Computed values

Q: What does r²SCAN shifted to the HSE06 gap give for Sc2RaF8 in C2, no. 5?
A: The refractive index at 589 nm (at 22° from c) is 1.50, the refractive index at 589 nm (along b) is 1.51 and the refractive index at 589 nm (at 13° from a) is 1.52.

Task: estimate the r²SCAN+rVV10 shifted to the HSE06 gap result for BaAgTeCl in P4/nmm.
Answer: refractive index at 589 nm (across c) 2.75 and refractive index at 589 nm (along c) 2.53